Computed values

r2SCAN+rVV10 predicts that Ge2MoO7 (P21) has a volume of the conventional unit cell of 416.0 Å³ and a number of atoms in the cell of 40. TPSS predicts that Sr2ZnN2 (I4/mmm) has a volume of the conventional unit cell (Z = 2) of 191.9 Å³. LDA gives FeNiCu2 (P4mm) a volume of the conventional unit cell of 42.56 Å³ and a number of formula units Z of 1. HSE06 gives NbMo2C2 (R-3m) a volume of the conventional unit cell (hexagonal axes) of 176.3 Å³, a number of formula units Z of 3 and a volume per atom of 11.75 Å³. r2SCAN+rVV10 predicts that AgC2N3 (P3121) has a volume of the conventional unit cell of 240.3 Å³ and a number of formula units Z of 3. GFN1-xTB (tight binding) gives SnSiGe2 (P-4m2) a volume of the conventional unit cell of 203.4 Å³, a number of formula units Z of 2 and a volume per atom of 25.43 Å³. MACE-MPA-0 (machine-learned potential) predicts that EuGe2 (P6/mmm) has a volume of the conventional unit cell of 72.75 Å³ and a number of atoms in the cell of 3. r2SCAN predicts that Pr2Mn2O3Se2 (I4/mmm) has a volume of the conventional unit cell (Z = 2) of 319.3 Å³. SevenNet-0 (machine-learned potential) predicts that Na5RuO4 (C2/m) has a volume of the conventional unit cell (20 atoms) of 298.4 Å³. MACE-MPA-0 (machine-learned potential) gives Sn2SiGeO8 (Pmmm) a volume of the conventional unit cell (12 atoms) of 129.6 Å³. r2SCAN predicts that Nd2Ti2O5Se2 (I4/mmm) has a volume of the conventional unit cell (22 atoms) of 364.5 Å³. r2SCAN+rVV10 gives Ba(OH)Cl·2H2O (P4/nmm) a volume of the conventional unit cell (20 atoms) of 227.2 Å³. r2SCAN gives ReIrGeSi2 (Pbcn) a volume of the conventional unit cell (Z = 8) of 587.2 Å³ and a volume per atom of 14.68 Å³. PET-OMat-S (machine-learned potential) gives Zr3NbCN2 (Imm2) a volume of the conventional unit cell (14 atoms) of 192.6 Å³. r2SCAN predicts that La32CTe23 (I-4) has a volume of the conventional unit cell of 3548 Å³, a number of atoms in the cell of 112 and a volume per atom of 31.68 Å³. LDA predicts that Ta2MoVC4 (Pmm2) has a volume of the conventional unit cell (Z = 1) of 82.02 Å³. r2SCAN predicts that KBaYMoO6 (F-43m) has a volume of the conventional unit cell (Z = 4) of 577.6 Å³ and a volume per atom of 14.44 Å³. EAM (force field) gives L12 FePd3 a volume of the conventional unit cell (Z = 1) of 56.13 Å³. r2SCAN predicts that CsTa14Si14N35 (P3) has a volume of the conventional unit cell (64 atoms) of 836.5 Å³. optB88-vdW gives TaCl3 (C2/m) a volume of the conventional unit cell of 372.0 Å³, a number of formula units Z of 4 and a volume per atom of 23.25 Å³. PBEsol predicts that B2 LuAu (Pm-3m) has a volume of the conventional unit cell (2 atoms) of 42.11 Å³. r2SCAN predicts that Y2Fe3Al (R-3m) has a volume of the conventional unit cell (hexagonal axes) of 314.6 Å³ and a number of formula units Z of 3. r2SCAN predicts that MgAl2As2 (P63/mmc) has a volume of the conventional unit cell of 213.6 Å³ and a number of formula units Z of 2. r2SCAN predicts that CdHgCu2S4 (P3m1) has a volume of the conventional unit cell of 168.6 Å³ and a number of formula units Z of 1.